{"compound": "Mg2Ir2Si", "space_group": "C2/c", "method": "DFT (r2SCAN)", "volume [Å³ per atom]": 17.2}
{"compound": "monoclinic YSc₃O₆", "space_group": "P2₁/m", "method": "DFT (r2SCAN)", "density [g/cm³]": 4.61, "energy above competing phases [meV/atom]": 42, "cohesive energy [eV/atom]": 7.15}
{"compound": "CrSiO3", "space_group": "C2/c", "method": "r2SCAN+U", "Neel temperature [K]": 42, "mean field temperature [K]": 154, "Curie Weiss temperature [K]": -157, "magnon bandwidth [meV]": 23, "fastest magnon speed [km/s]": 7.3, "slowest magnon speed [km/s]": 1.2}
{"compound": "Li4CrOsO6", "space_group": "C2", "method": "r2SCAN + spin-orbit coupling", "orbital moments (spins along b, Cr) [μB]": -0.026}
{"compound": "monoclinic C₈H₁₈N₂O₄", "space_group": "C2/m", "system": "at a pressure of 3 GPa", "method": "HSE12", "calculated smallest direct gap [eV]": 7.065}
{"compound": "orthorhombic BaSnOTe", "space_group": "Pnma", "system": "T/K = 600", "method": "r2SCAN+rVV10", "lattice thermal conductivity within one 100 nm grain (a) [W/(m K)]": 0.41, "lattice thermal conductivity within one 100 nm grain (b) [W/(m K)]": 0.65, "lattice thermal conductivity within one 100 nm grain (c) [W/(m K)]": 0.54}
{"compound": "cubic Mn₂RuSn", "space_group": "F4̄3m", "method": "DFT (PBEsol)", "remark": "doubtful", "formation energy [eV per atom]": 0.02}
{"compound": "amorphous Ta76Ti14Ge10 oxide", "method": "DFT (r2SCAN)", "remark": "a learned potential made the glass", "static dielectric constant": 20.609}